r2SCAN+rVV10 gives rhombohedral Rb₂KAg₃Bi₂ (space group No. 166) an enthalpy of formation of -0.29 eV/atom.
r2SCAN+rVV10 gives monoclinic NaLiScCl₅ (space group No. 15) a shortest Li–Cl distance of 2.30 Å, a shortest Sc–Cl distance of 2.47 Å and a shortest Na–Cl distance of 2.70 Å.
r2SCAN predicts that hexagonal Co₇Ni (space group No. 187) has a cell volume per atom of 10.6 Å^3/atom.
r2SCAN+rVV10 predicts that melt-quenched amorphous Zn₀.₆Ga₀.₄O₁.₂ (remark: a learned potential made the glass) has an ε∞ of 3.83 and a relative permittivity εr (static) of 11.6.
r2SCAN predicts that TaGa3 (space group I4/mmm) has a plasma frequency of 2.5 eV, a root mean square electron velocity on the Fermi surface of 0.47 ×10⁶ m/s, a N_↑(EF) + N_↓(EF) of 0.16 per eV per atom, an EPC constant λ of 0.16, a λtr of 0.17 and a phonon energy at which the cumulative transport electron-phonon coupling reaches half its total of 16 meV.
r2SCAN predicts that MgHf2Pt2 (space group Immm) has an enthalpy of formation of -0.86 eV/atom.
r2SCAN+rVV10 gives Te2Se (space group P63mc) a monolayer strain on release from the crystal of -0.3 %, a stacking period per layer in the parent crystal of 6.37 Å and a nearest atom-pair distance across the interlayer gap of 3.72 Å.
WC gives SrLaInO4 (space group I4mm) a calculated direct band gap of 3.540 eV.
HSE06 predicts that cubic TiIrRhCd (space group No. 216) has an enthalpy of formation of -0.65 eV/atom.
HSE06 predicts that tetragonal Sr₃BN₃ (space group No. 123) has an electronic part of the relative permittivity (εel) of 4.71, an index of refraction of 2.17, a refractive index anisotropy (Δn) of 0.418, a normal-incidence reflectance below the band gap of 0.136 and an electronic part of the polarisability (αel) of 16.2 Å³ per formula unit.
r2SCAN predicts that fcc aluminum has a vibrational free energy at 50 K of 43 meV atom⁻¹, a vibrational free energy at 100 K of 41 meV atom⁻¹, a vibrational free energy at 200 K of 30 meV atom⁻¹, a vibrational free energy at 298 K of 9 meV atom⁻¹, a vibrational free energy at 600 K of -97 meV atom⁻¹ and a vibrational free energy at 1000 K of -296 meV atom⁻¹.
PBE gives GdC2 (space group I4/mmm) a Gd spin magnetic moment ms of 6.81 μB.
G0W0 with spin-orbit coupling predicts that tetragonal K₄UO₂(PO₄)₂ (space group No. 137) has a calculated band gap of 6.25 eV.
r2SCAN+U shifted to the HSE06 gap predicts that triclinic Ra₂Fe(HP₂O₇)(P₂O₇) (space group No. 1) has a refractive index n (λ → ∞) of 1.69, an electronic part of the relative permittivity (εel) of 2.86, a refractive index at 589 nm of 1.71, a long-wavelength birefringence of 0.029, an optical anisotropy Δn (589 nm) of 0.031 and an Abbe coefficient of 43.
HSE06+D3(BJ) predicts that rhombohedral CaS₂O₆ (space group No. 146) has a stiffness matrix element C33 of 20.68 GPa, a stiffness matrix element C44 of 1.86 GPa and a Poisson's ratio (Voigt–Reuss–Hill average) of 0.314.
Meep, on r2SCAN with the gap of HSE06 gives monoclinic Ba₂P₇Cl (space group No. 11) a wire-grid polarizer extinction ratio at 193 nm of 27.7 dB and a wire-grid transmission for the passed polarisation at 193 nm of 30 %.
r2SCAN gives rhombohedral Na₂AuZn₃ (space group No. 166) a nearest-neighbour Zn–Zn distance of 2.66 Å, a shortest Au–Zn distance of 2.71 Å and a shortest Na–Au distance of 3.12 Å.
r2SCAN predicts that tetragonal YRh₂In (space group No. 123) has an average Bader charge of Y of 1.61 e, an average Bader charge of Rh of -1.08 e and an average Bader charge of In of 0.54 e.
PET-OMat-S (machine-learned potential) predicts that the (100) surface of tetragonal Pt₃Cu₄ (space group No. 139) (6.8 Å thick film) has a surface energy of 1.74 J/m^2.
r2SCAN gives La2NHTe (space group I-4m2) an EFG tensor eigenvalue Vzz for La of -16.7 ×10²¹ V/m², an EFG asymmetry parameter η at the La site of 0.40, an unsigned quadrupole coupling constant (QCC) of La of 83.0 MHz, a highest pure quadrupole resonance frequency of lanthanum of 17.5 MHz, an EFG tensor eigenvalue Vzz for N of -0.187 ×10²¹ V/m² and an EFG asymmetry parameter η at the N site of 0.00.
r2SCAN gives tetragonal Ni₁₅AlSn₄ (space group No. 123) a magnetic moment per atom of 0.07 μ_B/atom.
PBEsol gives Zn2TiSe2S2 (space group Fmm2) (remark: without LO-TO splitting) a top zone-centre optical mode of 414 1/cm.
PBEsol + spin-orbit coupling gives tetragonal La₂IrAu₃Ge₄ (space group No. 99) a temperature coefficient of resistivity at 300 K of 0.35 % per K, an electrical resistivity at 77 K of 6.3 μΩ·cm, a 300 K resistivity of a 8 nm line along the most conductive of the three axes of 40 μΩ·cm, a current-weighted average electron MFP ⟨ℓ⟩ at 300 K of 6.4 nm, a τ_Drude (300 K) of 9.3 fs and a Wiedemann–Franz electronic thermal conductivity at 300 K of 24 W/mK.
r2SCAN predicts that cubic SrPtGa (space group No. 198) has a compression modulus of 64 GPa.
r2SCAN predicts that CaCuP (space group I41md) has a Ca 3d contribution to N(EF) in states per eV per Ca atom of 0.24, a Cu 3d contribution to N(EF) in states per eV per Cu atom of 0.11 and a P 3p contribution to N(EF) in states per eV per P atom of 0.27.
HSE06 predicts that a vacant Os site (Va(Os)) in orthorhombic osmium ditelluride (space group No. 58) (remark: further charges may be stable) has an acceptor ionization energy (0/−1) of 0.31 eV, a (0/−1) acceptor level below the conduction band of 0.81 eV, a (−1/−2) double acceptor level above the valence band of 0.54 eV and a (−1/−2) double acceptor level below the conduction band of 0.59 eV.
r2SCAN predicts that YPd15Bi4 (space group P4/mmm) has an electronic density of states at the Fermi level N(EF) of 0.59 per eV per atom.
r2SCAN predicts that hexagonal YbPt₂B (space group No. 180) has a maximum ρλ over the transport axes of 30.0 ×10⁻¹⁶ Ω m² and a degree of spin polarization of the current of 24 %.
PBEsol predicts that tetragonal SrMgSF₂ (space group No. 99) has a compression modulus of 62 GPa.
r2SCAN gives tetragonal Rh₂Ir₃ (space group No. 139) a L* (CIELAB colour) of 91, an a* coordinate in CIELAB color space of -1, a CIELAB b* of 1 and a C* value in CIELAB color space of 1.
r2SCAN gives Li2(SH)(SeH) (space group Pm) a calculated min. direct gap of 3.50 eV.
r2SCAN gives CuNbO3 (space group R-3) a ΔE_hull of 106 meV atom⁻¹, a cohesive energy of 5.84 eV/atom and a crystal density of 5.97 g/cm³.